With DFT-LDA, we obtain for InBiSb2S3Te3 [Cm] (Cm configuration, 100% heteroatomic pairs) (remark: doubtful: it includes the strain energy of another functional's geometry) a total energy with respect to the Pm-ordered phase of -3.212 meV per atom.